Simulation summary

With PBEsol+DMFT, we obtain for monoclinic FeYI (#12) an electronic heat capacity coefficient of 13.680 mJ/(mol K²). With r2SCAN meta-GGA, we obtain for orthorhombic Zn3IrNi4 (#51) an energy above the convex hull of 46 meV/atom, an atomization energy per atom of 3.92 eV per atom, a total density of states (TDOS) at E_F of 0.73 per eV per atom, an unrenormalized Sommerfeld coefficient γ_0 of 13.84 mJ/(mol K²), a mass per unit volume of 10.9 g cm⁻³ and a formation energy with SOC of -0.156 eV per atom. With r2SCAN meta-GGA, we obtain for monoclinic NbScCa2O6 (#14) a heat capacity at constant volume (50 K) of 22 J/(mol K), a heat capacity at constant volume (100 K) of 77 J/(mol K), a heat capacity at constant volume (200 K) of 158 J/(mol K), a heat capacity at constant volume (298 K) of 196 J/(mol K), a heat capacity at constant volume (600 K) of 233 J/(mol K) and a heat capacity at constant volume (1000 K) of 243 J/(mol K). Calculations on monoclinic Al3Pd2Sr4 (#12) with r2SCAN meta-GGA yield an energy above the convex hull of 62 meV/atom, an atomization energy per atom of 3.37 eV per atom, a total density of states (TDOS) at E_F of 0.55 per eV per atom, an unrenormalized Sommerfeld coefficient γ_0 of 11.61 mJ/(mol K²) and a mass per unit volume of 4.18 g cm⁻³. Calculations on orthorhombic MoV2 (#69) with r2SCAN meta-GGA yield an energy above the convex hull of 34 meV/atom, an atomization energy per atom of 5.06 eV per atom, a total density of states (TDOS) at E_F of 1.04 per eV per atom, an unrenormalized Sommerfeld coefficient γ_0 of 7.32 mJ/(mol K²) and a mass per unit volume of 7.81 g cm⁻³. With r2SCAN meta-GGA, we obtain for hexagonal Sn2K (#194) an atomization energy per atom of 2.67 eV per atom, a total density of states (TDOS) at E_F of 0.39 per eV per atom, an unrenormalized Sommerfeld coefficient γ_0 of 2.73 mJ/(mol K²), a mass per unit volume of 4.91 g cm⁻³ and a formation energy with SOC of -0.214 eV per atom. Calculations on YbIrIn5 (P4/mmm) with r2SCAN meta-GGA yield an energy above the convex hull of 0.0 meV/atom, an atomization energy per atom of 3.48 eV per atom, a total density of states (TDOS) at E_F of 0.37 per eV per atom, an unrenormalized Sommerfeld coefficient γ_0 of 6.16 mJ/(mol K²), a mass per unit volume of 9.75 g cm⁻³ and a formation energy with SOC of -0.460 eV per atom. With GGA-PBEsol, we obtain for stannite Cu2HgSiTe4 (I-42m) a lowest q = 0 optical phonon frequency ν_opt (minus sign if imaginary) of 34.91 cm^-1, an isotropically averaged linear thermal expansion coefficient (TEC) at room temperature of 7.893 ppm/°C, a mode-averaged Grüneisen parameter at room temperature of 0.924, an isobaric heat capacity C_p at room temperature of 191.36 J/(mol K) and an entropy at 298.15 K of 333.52 J/(mol K). With r2SCAN+rVV10, we obtain for non-crystalline 67SiO2–26.6ZnO–6.4Al2O3 (mol%) (remark: a learned potential made the glass) a vibrational entropy at 300 K of 1.95 k_B per atom and a ZPE of 94.3 meV/atom. Calculations on orthorhombic CoTa2B2 (#71) with PBEsol+DMFT at 600 K with a fixed double counting yield a magnetic-ion character at the poorer band edge in DMFT, set to 0 if gapless or if a wide band determines the gap of 0.00 % and an electronic heat capacity coefficient by DMFT of 7.75 mJ/(mol K²). With r2SCAN meta-GGA, we obtain for monoclinic Ga3MnSc3 (#12) an energy above the convex hull of 24 meV/atom, an atomization energy per atom of 3.98 eV per atom, a total density of states (TDOS) at E_F of 0.48 per eV per atom, an unrenormalized Sommerfeld coefficient γ_0 of 7.91 mJ/(mol K²) and a mass per unit volume of 4.95 g cm⁻³. Calculations on A15 AlMo3 with PET-OMAD-S (machine-learned potential) yield a lowest q = 0 optical phonon frequency ν_opt (minus sign if imaginary) of 164.1 cm^-1, an isotropically averaged linear thermal expansion coefficient (TEC) at room temperature of 6.076 ppm/°C, a mode-averaged Grüneisen parameter at room temperature of 1.662, an isobaric heat capacity C_p at room temperature of 90.12 J/(mol K) and an entropy at 298.15 K of 99.52 J/(mol K). Experiment gives it a linear thermal expansion coefficient of 7.7 10⁻⁶/K. With r2SCAN meta-GGA, we obtain for tetragonal RuMgLa2Ba (#123) an energy above the convex hull of 65 meV/atom, an atomization energy per atom of 3.74 eV per atom, a total density of states (TDOS) at E_F of 0.70 per eV per atom, an unrenormalized Sommerfeld coefficient γ_0 of 8.30 mJ/(mol K²) and a mass per unit volume of 5.31 g cm⁻³. Calculations on orthorhombic Mn3B4 (#71) (under biaxial strain of +2% in the (010) plane) with PBEsol+DMFT yield an electronic heat capacity coefficient of 74.13 mJ/(mol K²). With PBEsol+DMFT, we obtain for tetragonal Al4RhCaSi2 (#123) an electronic heat capacity coefficient of 3.480 mJ/(mol K²). Calculations on orthorhombic TaTi2Mg (#65) with PBEsol+DMFT yield an electronic heat capacity coefficient of 12.364 mJ/(mol K²).